Mn2CoAl (space group F-43m)
functional: PBEsol
remark: doubtful
net magnetic moment: 2.0 μB per formula unit

GaZrCl (space group P4/nmm)
functional: r2SCAN+rVV10
net magnetic moment: 0.00 μB per formula unit